Task: estimate the HSE result for interstitial H in ZrOS (P213).
Answer: transition level above valence band (+1/-1) 2.85 eV and transition level below conduction band (+1/-1) 0.69 eV

Task: estimate the HSE result for a Li interstitial (Li$_{\mathrm{i}}$) in melt-quenched amorphous HfO (atomic ratio Hf:O = 33.3:66.7) (mean of the individual site values) (remark: this method failed its lab check; a learned potential made the glass; the carrier often lies away from the defect).
Answer: transition level above valence band (+1/0) 4.90 eV and transition level below conduction band (+1/0) 0.76 eV

Task: estimate the PBE0 result for B on Al's site next to Li on Al's site in wurtzite AlN (P63mc) (remark: the host may rearrange around B_Al–Li_Al(+1)).
Answer: transition level above valence band (+1/0) 1.04 eV

Q: What does HSE give for a S-on-O substitution neighboring a Si-on-Ga substitution (S$_{\mathrm{O}}$–Si$_{\mathrm{Ga}}$) in beta-gallium sesquioxide (C2/m) (remark: S_O–Si_Ga(+7) may not be converged; S_O–Si_Ga(+5) has rearranged away from the named sites; S_O–Si_Ga(+5) may not be converged; the host may rearrange around S_O–Si_Ga(+5); the host may rearrange around S_O–Si_Ga(+7))?
A: The transition level above valence band (+7/+5) is 0.45 eV and the transition level below conduction band (+7/+5) is 3.73 eV.

Q: What does r2SCAN+rVV10 with HSE06 band edges give for a missing Cd atom (v$_{\mathrm{Cd}}$) in orthorhombic Cd$_2$MgSSe$_2$ (Cmc2$_1$)?
A: The transition level above valence band (-1/-2) is 1.44 eV and the transition level below conduction band (-1/-2) is 1.02 eV.

Task: estimate the HSE result for antisite La on the Bi sublattice (La$_{\mathrm{Bi}}$) in monoclinic BiLaO$_4$ (C2/c).
Answer: transition level above valence band (+2/+1) 1.34 eV and transition level below conduction band (+2/+1) 1.11 eV

Task: estimate the r2SCAN with HSE06 band edges result for an Y-on-Cd substitution (Y$_{\mathrm{Cd}}$) in orthorhombic BeCd$_2$O$_3$ (Cmc2$_1$) (remark: further charges may be stable).
Answer: transition level above valence band (+1/0) 2.12 eV and transition level below conduction band (+1/0) 0.03 eV

Q: What does PBE0 give for a missing O atom (v$_{\mathrm{O}}$) in tetragonal zirconium(IV) silicate (I4$_1$/amd)?
A: The transition level above valence band (+2/0) is 3.76 eV, the transition level above valence band (0/-1) is 6.28 eV and the transition level above valence band (-1/-2) is 6.36 eV.

Task: estimate the r2SCAN with HSE06 band edges result for antisite Mo on the La sublattice (Mo$_{\mathrm{La}}$) in rhombohedral La$_6$MoO$_{12}$ (R$\bar{3}$) (remark: further charges may be stable).
Answer: transition level above valence band (+3/+2) 2.85 eV, transition level below conduction band (+3/+2) 0.88 eV, transition level above valence band (+2/+1) 3.03 eV and transition level below conduction band (+2/+1) 0.69 eV

Q: What does r2SCAN with HSE06 band edges give for a Hf interstitial (Hf$_{\mathrm{i}}$) in orthorhombic Hf$_3$N$_2$O$_3$ (Cmcm) (remark: further charges may be stable)?
A: The transition level above valence band (+4/+3) is 2.73 eV, the transition level below conduction band (+4/+3) is 1.84 eV, the transition level above valence band (+3/+2) is 2.94 eV, the transition level below conduction band (+3/+2) is 1.64 eV, the transition level above valence band (+2/+1) is 3.06 eV and the transition level below conduction band (+2/+1) is 1.51 eV.

Task: estimate the r2SCAN with HSE06 band edges result for antisite S on the As sublattice (S$_{\mathrm{As}}$) in triclinic As$_4$Cu$_6$S$_9$ (P1) (1a site at (0.87, 0.29, 0.37)) (remark: further charges may be stable).
Answer: transition level above valence band (0/-1) 0.09 eV and transition level below conduction band (0/-1) 1.02 eV

Q: What does r2SCAN with HSE06 band edges give for a missing Ge atom (v$_{\mathrm{Ge}}$) in tetragonal ordered Cd$_{0.5}$Zn$_{0.5}$GeP$_2$ (I$\bar{4}$) (2d site at (0, 0.5, 0.75))?
A: The transition level above valence band (+2/0) is 0.27 eV, the transition level below conduction band (+2/0) is 1.58 eV, the transition level above valence band (0/-2) is 1.61 eV and the transition level below conduction band (0/-2) is 0.23 eV.

Q: What does DD-RSH-CAM give for Ga on Be's site in wurtzite BeO (P63mc)?
A: The transition level above valence band (+1/-1) is 8.65 eV, the transition level below conduction band (+1/-1) is 3.06 eV, the transition level above valence band (-1/-3) is 10.22 eV and the transition level below conduction band (-1/-3) is 1.49 eV.

Task: estimate the DD-RSH-CAM result for a Nd substitutional on Pd in Sr2ZnPdO5 (Cmc2_1) (remark: further charges may be stable; 4f levels left out).
Answer: transition level above valence band (0/-1) 0.81 eV and transition level below conduction band (0/-1) 2.14 eV

Task: estimate the r2SCAN with HSE06 band edges result for a missing Au atom (v$_{\mathrm{Au}}$) in orthorhombic AgAuBa$_4$O$_6$ (Cmcm).
Answer: transition level above valence band (+2/+1) 0.28 eV, transition level below conduction band (+2/+1) 2.78 eV, transition level above valence band (+1/0) 0.44 eV, transition level below conduction band (+1/0) 2.62 eV, transition level above valence band (0/-1) 0.96 eV and transition level below conduction band (0/-1) 2.10 eV

Task: estimate the r2SCAN with HSE06 band edges result for a C-on-O substitution (C$_{\mathrm{O}}$) in rhombohedral ErKO$_2$ (R$\bar{3}$m) (remark: further charges may be stable; 4f levels left out).
Answer: transition level above valence band (+4/0) 2.12 eV, transition level below conduction band (+4/0) 3.52 eV, transition level above valence band (0/-1) 3.52 eV, transition level below conduction band (0/-1) 2.12 eV, transition level above valence band (-1/-2) 4.32 eV and transition level below conduction band (-1/-2) 1.32 eV